Calculated properties

SOGGA run on Ga₂Se₃ (I4₁md, no. 109) (remark: without LO-TO splitting) finished: highest optical phonon frequency at Γ = 304 cm^-1
DFT (PBEsol) run on IrCu₃ (Pmmm, no. 47) finished: frequency of the lowest Γ-point optical mode (negative values denote imaginary frequencies) = 97.86 cm^-1, e-ph coupling constant = 0.387, electron MFP at 300 K = 8.588 nm
PET-OMat-S (machine-learned potential) run on Al4Fe2IrRh (P4/mmm) finished: bulk modulus K = 193 GPa
r2SCAN meta-GGA run on LuRu on amorphous ZrO2 (remark: a learned potential made the glass; this method failed a lab check: effective work function on HfO₂) finished: EWF = 3.628 eV
an optimally tuned hybrid with spin-orbit coupling run on KSr₃Pb₃Cl₁₃ (R3, no. 146) finished: calculated band gap = 5.83 eV
r2SCAN+rVV10 run on CaInAs (P4/nmm, no. 129) finished: worst-axis resistivity scaling figure of merit ρ_0 × λ = 53.7 ×10⁻¹⁶ Ω m²
BLYP run on MgPdNiIn (F4̄3m, no. 216) finished: E_form = -0.37 eV per atom
r2SCAN meta-GGA run on NaBaFeH₆ (F4̄3m, no. 216) finished: site-projected magnetic moment of Fe = 0.84 Bohr magnetons
PET-OMAD-S (machine-learned potential) run on InAl₃Bi₄ (Cm, no. 8), on the lattice of InAl3Sb4 finished: frequency of the lowest Γ-point optical mode (negative values denote imaginary frequencies) = 16.16 cm^-1
r2SCAN meta-GGA run on Ti₆CoP₂ (P6̄2m, no. 189) finished: largest sphere-integrated spin magnetisation = 0.35 Bohr magnetons
DFT (PBEsol) run on SrZn₂InGa (I4mm, no. 107) finished: DOS within ~0.4 eV of E_F = 0.361 states/eV per atom
r2SCAN meta-GGA run on Rh₂SnGe (Pmmn, no. 59) finished: E_form = -0.54 eV per atom